Simulation summary

Task: estimate the r2SCAN with spin–orbit coupling result for mobile holes (h⁺) in RbCuO in I4/mmm (remark: The undoped crystal's own electrons and holes change the coefficient by 10 μV/K or more up to 10¹⁸ per cm³ at 900 K, and the second set's often at heavier doping and lower temperature too. Those values hang on the gap, and on giving electrons and holes the same relaxation time. r2SCAN usually makes a gap too narrow; The holes are so heavy that they may hop rather than move in bands, which the calculation assumes).
Answer: peak τ-scaled power factor σS²/τ at 300 K 7.0 ×10¹⁰ W/(m K² s), peak τ-scaled power factor σS²/τ at 600 K 5.9 ×10¹⁰ W/(m K² s) and peak τ-scaled power factor σS²/τ at 900 K 4.9 ×10¹⁰ W/(m K² s)

Task: estimate the TM result for BaCaGe4Se10 in P1.
Answer: calculated minimum direct energy gap 0.643 eV

Q: What does SevenNet-0 (machine-learned potential) give for Co4Ni2Cu in P3m1?
A: The Hill shear modulus is 55.82 GPa, the Young's modulus (Voigt–Reuss–Hill average) is 149.0 GPa, the C11 is 242.9 GPa, the C12 is 131.1 GPa, the C13 is 82.44 GPa and the C33 is 276.4 GPa.

Q: What does r²SCAN give for NbMo2 in P4/nmm?
A: The density of states within about 0.2 eV of the Fermi energy is 0.498 states/eV per atom, the Drude plasma energy ħω_p averaged over directions is 6.888 eV, the free-carrier plasma energy in the ab plane is 7.215 eV, the c-axis Drude plasma frequency is 6.184 eV, the orientation-averaged ρλ product is 8.882 10⁻¹⁶ Ω m² and the in-plane ρλ product is 8.146 10⁻¹⁶ Ω m².

Q: What does r²SCAN give for Sb3O4Cl in P2/c?
A: The elastic stiffness constant C46 is 1.3 GPa.

Q: What does r²SCAN give for Tl2UV2S6 in C2/m?
A: The Js is 0.27 T.

Q: What does r2SCAN+rVV10 with HSE06 band edges give for a CoAl2O4(110)/BaSnO3(110) heterostructure, coincidence cell 2?
A: The VBM of CoAl2O4 relative to BaSnO3 is 1.25 eV and the CBM of CoAl2O4 relative to BaSnO3 is 3.76 eV.

Q: What does HSE06 with spin–orbit coupling give for the In0.125Al0.875P0.6875Sb0.3125/Ge heterojunction grown on AlAs0.875Sb0.125(110)?
A: The VBM of In0.125Al0.875P0.6875Sb0.3125 relative to Ge is -0.883 eV, the calculated energy gap of In0.125Al0.875P0.6875Sb0.3125 is 1.49 eV and the calculated energy gap of Ge is 0.466 eV.

Q: What does r²SCAN give for Ba2LaReO6 in Fm-3m?
A: The rhenium 5d occupation number per atom is 4.2, the occupied Re 5d band center relative to the Fermi level is -5.01 eV, the oxygen 2p occupation number per atom is 4.9 and the occupied O 2p band center relative to the Fermi level is -4.33 eV.

Q: What does r2SCAN+rVV10 give for Gd3BiO4Br4 in Amm2?
A: The Bader volume averaged over Gd sites is 15.5 Å³, the Bader volume averaged over Bi sites is 19.1 Å³, the Bader volume averaged over O sites is 12.1 Å³ and the Bader volume averaged over Br sites is 32.9 Å³.

Q: What does r2SCAN with spin–orbit coupling give for CaBi4S7 in Cm (remark: The undoped crystal's own electrons and holes change the coefficient by 10 μV/K or more up to 10¹⁹ per cm³ at 900 K, and the second set's often at heavier doping and lower temperature too. Those values, of which some even have their sign reversed, hang on the gap, and on giving electrons and holes the same relaxation time. r2SCAN usually makes a gap too narrow. HSE06 gives these bands a gap of 1.00 eV)?
A: The 600 K intrinsic carrier concentration is 3.6e+16 cm⁻³ and the 900 K intrinsic carrier concentration is 9.4e+17 cm⁻³.

Task: estimate the r2SCAN+rVV10 result for Pm-3m TiRu(100) on I41/amd WB(001).
Answer: work of separation 5.31 J/m2, shortest interatomic distance across the interface 2.26 Å and contact potential difference (CPD) -0.60 eV

Q: What does r²SCAN give for Sc2Au2Sn in P4/mbm?
A: The magnetization M is 0.00 μ_B/atom.

Q: What does HSE06 give for orthorhombic perovskite lanthanum chromite (100) (terminated by 2 O over La, from the bulk band edges)?
A: The surface ionization potential is 6.22 eV.

Q: What does MS1 give for Sc2InN (001) in Cmcm (film thickness 4.5 Å) (remark: doubtful: it includes the strain energy of another functional's geometry)?
A: The γ_surf is 1.09 J/m2.

Q: What does r²SCAN give for Ca2PtGe2 in C2/m?
A: The (ρλ)_max (worst transport axis) is 64.3 ×10⁻¹⁶ Ω m².